Calculated properties

Formula, Space group, Case, Method, Remark, Result
VNiC, #63, -, DFT-r2SCAN, -, net spin moment 0.00 μB/atom
Y3TaO7, #63, "missing O atom, site 16h at 0.2 0.38 0.53, in the growth that favours it most", r2SCAN with HSE06 band edges, "The perfect crystal gains by a distortion that a defect or a carrier set off in another calculation, so it is probably unstable at 0 K, and these numbers are for the undistorted form", ΔEf(q = +2) with the Fermi energy at the VBM -6.47 eV; ΔEf(q = +1) with the Fermi energy at the VBM -2.45 eV; ΔEf(q = 0) with the Fermi energy at the VBM 1.36 eV; ΔEf(q = -1) with the Fermi energy at the VBM 5.46 eV; ΔEf(q = -2) with the Fermi energy at the VBM 9.66 eV
ErCrTeO6, #163, -, r2SCAN+U, -, electron occupation of the 5p subshell per tellurium atom 1.2; DOS-weighted average of E − E_VBM over occupied Te 5p states -6.18 eV; electron occupation of the 2p subshell per oxygen atom 5.0; DOS-weighted average of E − E_VBM over occupied O 2p states -3.27 eV
R-3c AlF3(10-14) on Fm-3m Ir(110), -, -, r2SCAN+rVV10, an idealized interface; this method failed its lab check, relaxed-ion inverse interface capacitance -5.8 m²/F; ΔEOT in the static (relaxed-ion) limit -2.0 Å
RuCo2Ga3, P4/mmm, -, DFT-HSE06, -, bulk elastic modulus 206 GPa
BaCa2Au, #63, -, DFT-r2SCAN, -, net spin moment 0.03 μB/atom
ZrTiZnAl, #99, -, DFT-r2SCAN, -, distance between the nearest titanium and zinc atoms 2.79 Å; distance between the nearest titanium and aluminum atoms 2.84 Å; distance between the nearest zirconium and zinc atoms 2.93 Å
GeVTe4, #36, -, r2SCAN+rVV10 shifted to the HSE06 gap, -, long-wavelength limit of the optical refractive index n∞ 4.06; optical dielectric constant 16.5; refractive index at 589 nm 4.56; Δn (long-wavelength limit) 0.722; double refraction for 589 nm light 1.472; optical absorption edge at 1 μm⁻¹ (direct transitions only) 0.84 eV
NbInSn, #2, -, DFT-r2SCAN, -, net spin moment 0.00 μB/atom
Cu3Ag5, P4mm, -, DFT-r2SCAN, -, C_abs/V of a small sphere in water (400–700 nm) 35 μm²/μm³; C_abs/V of a small sphere in water (700–1350 nm) 0.63 μm²/μm³
SrSnO3, #14, -, DFT-r2SCAN, -, distance between the nearest tin and oxygen atoms 1.99 Å; distance between the nearest strontium and oxygen atoms 2.44 Å
K2Po(OH)6, #148, -, DFT-r2SCAN, -, average QTAIM atomic volume of K 19.5 Å^3; average QTAIM atomic volume of Po 16.0 Å^3; average QTAIM atomic volume of O 17.4 Å^3; average QTAIM atomic volume of H 1.9 Å^3
HfTi2Fe3Ir3Ga3, #44, -, DFT-HSE06, -, computed band gap 1.24 eV
BiIrO4, #14, -, DFT-r2SCAN, -, slope of ln(magnetic moment) vs. ln(volume) 5.46; incompressibility K 142 GPa
KYP4O12, #4, -, DFT-r2SCAN, -, strongest IR peak position 900 cm-1; integrated intensity of the strongest infrared absorption band 1389 km/mol; total integrated IR intensity 13354 km/mol; highest infrared-active longitudinal optical mode frequency 1337 cm-1
chalcopyrite CuGaS2, #122, "F-on-S substitution, in the growth that favours it most", r2SCAN with HSE06 band edges, -, ΔEf(q = +1) with the Fermi energy at the VBM 0.51 eV; ΔEf(q = 0) with the Fermi energy at the VBM 2.16 eV; ΔEf(q = -1) with the Fermi energy at the VBM 3.20 eV; ΔEf(q = -2) with the Fermi energy at the VBM 5.93 eV; ΔEf(q = -3) with the Fermi energy at the VBM 8.34 eV
Rh7Ni, #225, -, DFT-PBEsol, -, lattice constant a 7.506 Å
SrEuCl4, #123, -, r2SCAN+rVV10, -, EFG tensor eigenvalue Vzz for Sr -0.10 ×10²¹ V/m²; (Vxx − Vyy)/Vzz at the Sr site 0.00; magnitude of CQ(Sr) 0.737 MHz; frequency of the uppermost Sr NQR line 0.123 MHz; EFG tensor eigenvalue Vzz for Eu 0.187 ×10²¹ V/m²; (Vxx − Vyy)/Vzz at the Eu site 0.00
V2O3F, #74, -, r2SCAN+U, -, electron effective mass 1.30 mₑ
MgHg2CdSe4, #121, "(110) face, outermost layer MgCdSe2, subsurface Hg2Se2, from the bulk band edges", DFT-HSE06, -, surface electron affinity χ 4.88 eV
Y4CuAg2Zn, #166, -, DFT-r2SCAN, -, wavelength of the reflectance dip 410 nm; dip reflectance 32 %
NASICON-type RbSn2(PO4)3, -, "N-on-O substitution, site 18f at 0.09 0.86 0.7, in the growth that favours it most", r2SCAN with HSE06 band edges, -, ΔHf (EF = E_VBM + Eg/2) 2.69 eV
Cs2AgCuBr4Cl2, #139, -, DFT-HSE06, -, computed band gap 0.35 eV
Li3SbO4, #13, -, DFT-r2SCAN, -, dimensionless Fröhlich coupling strength for electrons 2.35; electron polaron binding energy 187 meV; polaronic electron mass 0.94 mₑ; mean polar LO phonon energy 77 meV